DFT results

KCa6O6(O2) (P21/c) by r²SCAN, for its lowest face → specific surface energy 0.13 J/m², ionization potential of the surface 4.76 eV
ZnO (F-43m) by r²SCAN+rVV10, for its lowest face → specific surface energy 1.35 J/m², ionization potential of the surface 6.10 eV
Yb2Ti2O7 (Fd-3m) by r²SCAN, for its lowest face → specific surface energy 1.31 J/m², ionization potential of the surface 5.70 eV